DFT results

| Compound | Symmetry | Functional | Cell volume [Å³] | Number of atoms in the cell |
|---|---|---|---|---|
| tetragonal Hf₂TiCN₂ | I4/mmm, no. 139 | r²SCAN-L | 134.9 | 12 |
| triclinic MnFeTi₂O₆ | P1, no. 1 | r²SCAN+U | 107.7 | 10 |